First-principles data

cubic Y4MgPd (space group F-43m, #216) was studied in r2SCAN, where its log-log slope of magnetic moment versus volume equals 12.0 and its bulk modulus equals 50.8 GPa.
Within r2SCAN, hexagonal TaVB4 (space group P6/mmm, #191) is found to have a log-log slope of magnetic moment versus volume of 13.2 and a bulk modulus of 265 GPa.
Within r2SCAN, orthorhombic Y3Zn3Ga (space group Imm2, #44) is found to have a log-log slope of magnetic moment versus volume of -0.44 and a bulk modulus of 66.5 GPa.
Within r2SCAN, tetragonal Ca5Pd2Ge (space group I4/mcm, #140) is found to have a log-log slope of magnetic moment versus volume of -1.98 and a bulk modulus of 40.9 GPa.
Within r2SCAN, Sc4CoRhCu2 (space group R-3m) is found to have a log-log slope of magnetic moment versus volume of 1.92 and a bulk modulus of 106 GPa.
Within r2SCAN, tetragonal NdCr4Al8 (space group I4/mmm, #139) (remark: 4f moments left out) is found to have a log-log slope of magnetic moment versus volume of 0.92 and a bulk modulus of 95.0 GPa.
Within r2SCAN, tetragonal V2Ru3In (space group P4/mmm, #123) is found to have a log-log slope of magnetic moment versus volume of 2.41 and a bulk modulus of 205 GPa.
hexagonal Sc2VB6 (space group P6/mmm, #191) was studied in r2SCAN, where its log-log slope of magnetic moment versus volume equals 4.08 and its bulk modulus equals 208 GPa.
orthorhombic SrMn6O11 (space group Cmc2_1, #36) was studied in r²SCAN+U, where its log-log slope of magnetic moment versus volume equals 0.35 and its bulk modulus equals 170 GPa.
Within r2SCAN, tetragonal Ni4RhPt5 (space group P4/mmm, #123) is found to have a log-log slope of magnetic moment versus volume of 1.02 and a bulk modulus of 238 GPa.
Within r2SCAN, tetragonal Fe4Ga (space group I4/m, #87) is found to have a log-log slope of magnetic moment versus volume of 0.73 and a bulk modulus of 148 GPa.
orthorhombic Co2AlB2 (space group Cmmm, #65) was studied in r2SCAN, where its log-log slope of magnetic moment versus volume equals 2.54 and its bulk modulus equals 227 GPa.